DFT results

According to r²SCAN, Al7 Li1 (Fm-3m) has a cell volume V of 512.3 Å³ and a number of formula units Z of 4.